AlBNP (space group Pmc2_1), +3% biaxial strain in the (100) plane | PBEsol | lowest zone-center optical phonon frequency (negative if imaginary): 165.2 1/cm | Tr(κL)/3 at room temperature: 51.86 W/mK | average κL at room temperature (isotopically pure): 52.41 W/mK
W3Ge (space group Pm-3n), on the lattice of Cr3Ge | PBEsol | lowest zone-center optical phonon frequency (negative if imaginary): 157.0 1/cm
PdSn (space group P6_3/mmc) | LDA | lowest zone-center optical phonon frequency (negative if imaginary): 113.0 1/cm
BiSbV2O8 (space group P2) | r2SCAN | lowest zone-center optical phonon frequency (negative if imaginary): 29.30 1/cm
AgCdInSe3 (space group Cm) | PBEsol | lowest zone-center optical phonon frequency (negative if imaginary): 28.20 1/cm | Tr(κL)/3 at room temperature: 1.817 W/mK | average κL at room temperature (isotopically pure): 1.826 W/mK
SiC (space group Imm2) | r2SCAN | lowest zone-center optical phonon frequency (negative if imaginary): 324.5 1/cm | Tr(κL)/3 at room temperature: 270.7 W/mK | average κL at room temperature (isotopically pure): 293.9 W/mK [measured: SiC (hexagonal (listed as wurtzite), P63mc): thermal conductivity 4.9 W/(cm K)]
SrPt3Tl2 (space group P6/mmm) | HSEsol+SOC | lowest zone-center optical phonon frequency (negative if imaginary): -52.95 1/cm
In4AlN5 (space group Imm2), +2.4% uniaxial strain along [010] | PBEsol | lowest zone-center optical phonon frequency (negative if imaginary): 81.95 1/cm
SrYAgS2Se (space group Cmcm) | PBEsol | lowest zone-center optical phonon frequency (negative if imaginary): 32.61 1/cm | average high-frequency dielectric constant: 6.906 | directionally averaged long-wavelength refractive index: 2.628
Ge2Se (space group Cmcm), at 2 GPa | r2SCAN+rVV10 | lowest zone-center optical phonon frequency (negative if imaginary): 47.07 1/cm
GeGaSbSe (space group P3m1) | rev-vdW-DF2 | lowest zone-center optical phonon frequency (negative if imaginary): 48.29 1/cm
Na6OSe2 (space group P-3m1), on the lattice of Na6OTe2 | r2SCAN | lowest zone-center optical phonon frequency (negative if imaginary): -65.87 1/cm | average high-frequency dielectric constant: 3.992 | directionally averaged long-wavelength refractive index: 1.998